We ran r2SCAN+U on CuCrV$_4$O$_{12}$ (space group C2, monoclinic) and found that its magnetization is 0.15 T.